Calculated properties

Au2Al in Cmc21 was studied in r²SCAN, where its energy above the convex hull equals 4 meV/atom, its atomisation energy per atom equals 3.80 eV/atom, its density of states at the Fermi level equals 0.18 per eV per atom, its band value of the electronic specific heat coefficient equals 1.23 mJ/(mol K²), its theoretical density equals 13.88 g/cc and its ΔH$_{f}$ (incl. SOC) equals -0.338 eV/atom. In experiments on Au2Al (phase not stated), the formation enthalpy is -25 kcal/mol (298 K).
orthorhombic La$_{2}$MgGe$_{3}$ in Pnma, No. 62 was studied in r²SCAN, where its energy above the convex hull equals 0.0 meV/atom, its atomisation energy per atom equals 4.35 eV/atom, its density of states at the Fermi level equals 0.11 per eV per atom, its band value of the electronic specific heat coefficient equals 1.56 mJ/(mol K²) and its theoretical density equals 5.70 g/cc.
Within r²SCAN, tetragonal Y$_{2}$IrAg in P4/mmm, No. 123 is found to have an energy above the convex hull of 22 meV/atom, an atomisation energy per atom of 5.18 eV/atom, a density of states at the Fermi level of 0.59 per eV per atom, a band value of the electronic specific heat coefficient of 5.60 mJ/(mol K²), a theoretical density of 9.06 g/cc and a ΔH$_{f}$ (incl. SOC) of -0.611 eV/atom.
Within r²SCAN, SrZrIr2Al in #119 is found to have an energy above the convex hull of 35 meV/atom, an atomisation energy per atom of 5.85 eV/atom, a density of states at the Fermi level of 0.48 per eV per atom, a band value of the electronic specific heat coefficient of 5.70 mJ/(mol K²), a theoretical density of 9.34 g/cc and a ΔH$_{f}$ (incl. SOC) of -0.763 eV/atom.
LuPdIn in P-62m was studied in r²SCAN, where its energy above the convex hull equals 0.0 meV/atom, its atomisation energy per atom equals 4.47 eV/atom, its density of states at the Fermi level equals 0.70 per eV per atom, its band value of the electronic specific heat coefficient equals 4.95 mJ/(mol K²) and its theoretical density equals 10.58 g/cc.
Within r²SCAN, tetragonal Cr$_{2}$RuIr$_{9}$ in P4/mmm, No. 123 is found to have an energy above the convex hull of 5 meV/atom, an atomisation energy per atom of 6.62 eV/atom, a density of states at the Fermi level of 0.76 per eV per atom, a band value of the electronic specific heat coefficient of 21.5 mJ/(mol K²), a theoretical density of 19.26 g/cc and a ΔH$_{f}$ (incl. SOC) of -0.177 eV/atom.
Within r²SCAN, tetragonal Zr$_{5}$Co$_{2}$Ir in I4/mcm, No. 140 is found to have an energy above the convex hull of 66 meV/atom, an atomisation energy per atom of 6.01 eV/atom, a density of states at the Fermi level of 0.88 per eV per atom, a band value of the electronic specific heat coefficient of 16.56 mJ/(mol K²), a theoretical density of 8.64 g/cc and a ΔH$_{f}$ (incl. SOC) of -0.384 eV/atom.
tetragonal ScMnCoC$_{2}$ in I-4m2, No. 119 was studied in r²SCAN, where its energy above the convex hull equals 267 meV/atom, its atomisation energy per atom equals 5.53 eV/atom, its density of states at the Fermi level equals 0.47 per eV per atom, its band value of the electronic specific heat coefficient equals 5.60 mJ/(mol K²) and its theoretical density equals 5.90 g/cc.
Within r²SCAN, Co5Rh2 in C2/c is found to have an energy above the convex hull of 35 meV/atom, an atomisation energy per atom of 4.91 eV/atom, a density of states at the Fermi level of 0.81 per eV per atom, a band value of the electronic specific heat coefficient of 13.30 mJ/(mol K²) and a theoretical density of 10.06 g/cc.
Within r²SCAN, monoclinic Ti$_{2}$Pd$_{8}$Sb in C2/m, No. 12 is found to have an energy above the convex hull of 72 meV/atom, an atomisation energy per atom of 4.59 eV/atom, a density of states at the Fermi level of 0.55 per eV per atom, a band value of the electronic specific heat coefficient of 14.2 mJ/(mol K²), a theoretical density of 10.38 g/cc and a ΔH$_{f}$ (incl. SOC) of -0.525 eV/atom.
Within r²SCAN, Ru3Ir5 in Cmmm is found to have an energy above the convex hull of 11 meV/atom, an atomisation energy per atom of 6.85 eV/atom, a density of states at the Fermi level of 0.95 per eV per atom, a band value of the electronic specific heat coefficient of 17.92 mJ/(mol K²), a theoretical density of 18.84 g/cc and a ΔH$_{f}$ (incl. SOC) of -0.046 eV/atom.
Within r²SCAN, cubic ordered Hf$_{0.5}$Ti$_{0.5}$Zn$_{2}$ in F-43m, No. 216 is found to have an energy above the convex hull of 0.0 meV/atom, an atomisation energy per atom of 3.12 eV/atom, a density of states at the Fermi level of 0.38 per eV per atom, a band value of the electronic specific heat coefficient of 2.70 mJ/(mol K²), a theoretical density of 8.73 g/cc and a ΔH$_{f}$ (incl. SOC) of -0.301 eV/atom.